## Y3PdSn3Ge2 (P-62m, #189)
r2SCAN meta-GGA results
E above hull: 92 meV atom⁻¹
cohesive energy: 4.48 eV/atom
Fermi-level density of states: 0.51 per eV per atom
bare electronic specific heat coefficient γ: 10.89 mJ/(mol K²)
density ρ: 7.02 g/cm^3
spin-orbit-corrected formation energy per atom: -0.703 eV/atom

## ZrZn2Al5 (I4/mmm, #139)
r2SCAN meta-GGA results
E above hull: 95 meV atom⁻¹
cohesive energy: 3.49 eV/atom
Fermi-level density of states: 0.41 per eV per atom
bare electronic specific heat coefficient γ: 7.84 mJ/(mol K²)
density ρ: 4.52 g/cm^3